DFT (r2SCAN) run on Ca₂PbSnTe₄ [P4/mmm, tetragonal] finished: conventional cell volume (8 atoms) = 265.7 Å³
DFT-PBEsol run on LiO₂RbZn [P3m1, trigonal] finished: volume of the unit cell = 66.38 Å³, number of formula units Z = 1, volume per atom = 13.28 Å³